Calculated properties

Task: estimate the TPSS result for Al3P2N (#44).
Answer: mean electron mass 0.35 electron masses

Q: What does DFT (PBEsol) give for zinc-blende ZnO?
A: The bulk modulus is 147 GPa.
In experiments on ZnO (wurtzite, P63mc), the bulk modulus is 143 GPa.

Q: What does HSE06 hybrid DFT give for Mg2Co3O6 (C2/m)?
A: The calculated band gap is 3.0 eV.

Q: What does a learned potential (on structures that it relaxed and DFT didn't) give for HfTa4C5 (tetratantalum hafnium pentacarbide) (#194) (ion: Cu, by: interstitial, directions: 1)?
A: The migration barrier for interstitial Cu, by a learned potential is 3.63 eV.

Task: estimate the PET-OMat-S (machine-learned potential) result for Ga3PAsSb (#44).
Answer: lowest optical phonon at the zone centre (negative if imaginary) 59.77 cm⁻¹

Task: estimate the PET-OMAD-S (machine-learned potential) result for NaLiN2O6 (#148).
Answer: transverse speed of sound in a polycrystal 2.769 km/s and elastic Debye temperature 414.7 K

Task: estimate the PET-MAD-S 1.6 (machine-learned potential) result for CuAu-I Ga0.5Al0.5As ((110) in-plane biaxial strain of -1.2%).
Answer: energy relative to the unstrained cell 2.267 meV/atom and mean in-plane stress, positive in tension -1.319 GPa

Q: What does r2SCAN meta-GGA give for CaIrB (P213)?
A: The density is 8.17 g/cm³, the energy above competing phases is 125 meV/atom, the cohesive energy is 5.66 eV/atom and the states at Fermi level is 0.29 per eV per atom.

Q: What does r2SCAN+rVV10 give for Rb2Se5 (#12)?
A: The density is 4.42 g/cm³, the energy above competing phases is -10 meV/atom and the cohesive energy is 2.87 eV/atom.

Task: estimate the r2SCAN meta-GGA result for CaAl12Si4O27 (#147).
Answer: density 3.87 g/cm³, energy above competing phases 26 meV/atom and cohesive energy 6.42 eV/atom

Task: estimate the DFT (PBEsol) result for a (110)-oriented surface of fluorite-type nickel disilicide (d_slab = 9.6 Å).
Answer: work function 4.8 eV
Experimentally, NiSi2 (Fm-3m) has a work function of 5.03 eV.

Task: estimate the r2SCAN meta-GGA result for Zn2VMoO6 (#146).
Answer: energy of formation -2.0 eV per atom